Simulation summary

CaNi4Th [#216]
functional: r2SCAN meta-GGA
volume of the conventional unit cell: 370.3 Å³
number of atoms in the cell: 24

Ag6Be3ClMoSn2Te11 [#8]
functional: r²SCAN+rVV10
volume of the unit cell (Z = 2): 1400 Å³
volume per atom: 29.16 Å³